Calculations on rhombohedral ordered Hg<sub>0.2</sub>Cd<sub>0.8</sub>S [R3m] with HSE06 with spin-orbit coupling where it matters, at 300 K yield a HSE06 hole DOS mass of 2.10 m0. Calculations on orthorhombic In<sub>2</sub>CaSe<sub>4</sub> [Cccm] with HSE06 with spin-orbit coupling where it matters, at 300 K yield a HSE06 hole DOS mass of 1.10 m0. With HSE06 with spin-orbit coupling where it matters, at 300 K, we obtain for zinc-blende ZnS [F-43m] a HSE06 hole DOS mass of 1.45 m0.